Simulation summary

rigid-ion Morse (force field) run on strontium stannate (space group Cmcm), +1.6% [100] uniaxial strain, lateral dimensions fixed finished: elastic strain energy = 3.091 meV/atom, uniaxial stress σ (positive in tension) = 4.570 GPa